DFT results

Compound; Method; c12 [GPa]; c44 [GPa]; max. atomic spin moment ms [μB]; VRH Poisson's ratio; Isotropic aggregate VP [km/s]; Transverse sound velocity vt of the polycrystalline aggregate [km/s]; measured
L12 CrPt3; vdW-DF-cx; 213.3; 137.6; 2.797; 0.318; 4.759; 2.459; ordered moment = 2.22 μB (for Cr, 300 K, ordered alloy)